Simulation summary

stannite CZGeS, C-on-Zn substitution (C_Zn), site fraction 1/5 by DFT-LDA → calculated ε(lowest unoccupied) − ε(highest occupied) 0.021 eV
InAu4Sb2 (#2), Mössbauer hyperfine parameters of 121Sb by DFT (r2SCAN) → mean IS (vs. InSb) -2.19 mm/s
MgTa2N4 (Cmcm), (130) surface, ending in N over Mg, from the bulk band edges by DFT (r2SCAN) → surface EA 4.1 eV
SnInAg2Sb2 (#160) by hybrid DFT (HSE06) → lowest Γ-point phonon frequency excluding acoustic modes (imaginary reported as negative) 31.94 cm-1
Ga3CuAgNi3 (#25) by PET-MAD-S 1.6 (machine-learned potential) → cell volume per atom 13 Å³ per atom
1T-NbS2 (P-3m1) by PBEsol+DMFT → long-time d-shell moment in the paramagnet (maximum over sites) 0.168 Bohr magnetons, largest unscreened (instantaneous) d-shell local moment 1.675 Bohr magnetons, quasiparticle mass enhancement factor m*/m_b 1.116
Mn2Sr2NCl5 (#113) by r²SCAN+U+rVV10 → bulk modulus 45 GPa
Ti4VNi3 (P4/mmm) by DFT (r2SCAN) → plasma energy 3.08 eV, rms electron group velocity at E_F 2.16 ×10⁵ m/s, bulk resistivity × electron mean free path 12.3 ×10⁻¹⁶ Ω m², minimum plasma frequency 3.02 eV, largest principal plasma frequency 3.20 eV, electrical resistivity times electron mean free path (ρ·λ) for transport along the best axis 10.7 ×10⁻¹⁶ Ω m²
rhenium(V) bromide (#2) by r²SCAN+rVV10 → N(E_F) with SOC 0.50 per eV per atom
MgMo2O5 (Cmcm), at 300 K by r²SCAN+U → lattice thermal conductivity κ_L in the a direction 7.4 W m-1 K-1, κ_L along b 5.9 W m-1 K-1, κ_lat (c axis) 6.7 W m-1 K-1
1:2 ordered perovskite barium nickel niobate by r²SCAN+U → u_rms,∥c(Ba, 298 K) 0.076 Å, rms thermal displacement of Ba atoms normal to the c axis at 298 K 0.076 Å, u_rms,∥c(Ni, 298 K) 0.067 Å, rms thermal displacement of Ni atoms normal to the c axis at 298 K 0.066 Å, u_rms,∥c(Nb, 298 K) 0.054 Å, rms thermal displacement of Nb atoms normal to the c axis at 298 K 0.057 Å
Cd2Ba (#227) by LAK → E_form -0.3 eV atom⁻¹